Computed values

Within r2SCAN+U, CsMoF6 (Immm, #71) is found to have a magnetic moment of 1.00 μB per formula unit.
GeNCl (R3m, #160) was studied in r2SCAN+rVV10, where its total spin moment equals 0.00 μB/formula unit.
Within PBEsol+U, PrScSi (I4/mmm, #139) is found to have a net moment of 2.78 μB/formula unit.
Within DFT (PBE), Co3MnO6 (R3) is found to have a total spin moment of 1.0 μB/formula unit.
SrCuCrAs2 (F222, #22) was studied in r2SCAN meta-GGA (remark: another spin order may be lower), where its total magnetic moment equals 3.0 μB/formula unit.
RbUF4 (Pnma) was studied in r2SCAN meta-GGA (remark: the magnetic order is undecided), where its total spin moment equals 0.00 μB per formula unit.
Within r2SCAN meta-GGA, ScHfC2 (R-3m) is found to have a net magnetic moment of 0.00 μB per formula unit.
Within rVV10, Ca3Ni2O5 (Immm, #71) (remark: another spin order may be lower) is found to have a net magnetic moment of 0.56 μB/formula unit.
Within r2SCAN meta-GGA, HfOS (P2_13, #198) is found to have a total spin moment of 0.00 μB/formula unit.
calcite-type ZnCO3 was studied in r2SCAN meta-GGA, where its total magnetic moment equals 0.00 μB/formula unit.
Sr4SnN4 (P-1) was studied in r2SCAN+rVV10, where its total spin moment equals 0.00 μB per formula unit.
TiPt6Zn (P4/mmm, #123) was studied in r2SCAN meta-GGA, where its total magnetic moment equals 0.00 μB/formula unit.
Within r2SCAN+rVV10, Ta2Ni10PoTeSe2 (Amm2, #38) is found to have a magnetic moment of 0.00 μB/formula unit.
SrLa12Co6 (Im-3, #204) was studied in r2SCAN meta-GGA, where its magnetic moment equals 0.74 μB per formula unit.
RbScSnO4 (Pm, #6) was studied in HSE06 hybrid DFT, where its magnetic moment per formula unit equals 0.00 μB.
Zr2CoCuSn2 (P3m1, #156) was studied in r2SCAN meta-GGA, where its total magnetic moment equals 0.00 μB per formula unit.
Within DFT (PBEsol), MnRh3Ga2 (P2/m, #10) (remark: another spin order may be lower) is found to have a net moment of 4.38 μB/formula unit.
Within r2SCAN+rVV10, LiZnGaAs2 (I212121) is found to have a total magnetic moment of 0.00 μB per formula unit.
UCuGa (P6_3/mmc, #194) was studied in PBEsol+SOC (remark: doubtful), where its total spin moment per formula unit equals 0.00 μB.
Within r2SCAN meta-GGA, TiTa2NbB4 (Pmm2, #25) is found to have a net magnetic moment of 0.00 μB per formula unit.
Fe4Zn5 (I4/mmm) was studied in r2SCAN meta-GGA, where its net magnetic moment equals 10.57 μB per formula unit.
Within r2SCAN+U+rVV10, TlNbO3 (R-3, #148) is found to have a total spin moment per formula unit of 0.00 μB.
Within DFT (PBEsol), Mn3FeNi12 (P4/mmm, #123) is found to have a total spin moment per formula unit of 18.15 μB.
Lu2O2IF (Cmcm, #63) was studied in HSEsol, where its net moment per formula unit equals 0.00 μB.
Within r2SCAN meta-GGA, Hf2ZnGeSi2Se (P4/nmm, #129) is found to have a total spin moment of 0.00 μB/formula unit.
Within r2SCAN meta-GGA, Co2Ag2Cu (I4mm, #107) (remark: doubtful: it relaxed to a cell whose proportions differ from the given one's by over 8%; another spin order may be lower) is found to have a net moment per formula unit of 3.73 μB.
UNi4Cu (F-43m, #216) was studied in r2SCAN meta-GGA, where its magnetic moment per formula unit equals 0.83 μB.
NaSr2LaTi4O12 (P-42m) was studied in HSE06 hybrid DFT, where its total magnetic moment equals 0.00 μB per formula unit.
Within r2SCAN meta-GGA, Hf2Fe3Ir (P6_3/mmc, #194) is found to have a magnetic moment per formula unit of 0.00 μB.
Within r2SCAN meta-GGA, Ir2Nb9N8 (R3m, #160) is found to have a magnetic moment per formula unit of 0.00 μB.
Zr2Te3Cl4 (Cm, #8) was studied in r2SCAN+rVV10, where its total magnetic moment equals 0.00 μB per formula unit.
Within TPSS, Ti4CrWN6 (C2/m) (remark: another spin order may be lower) is found to have a magnetic moment of 2.02 μB per formula unit.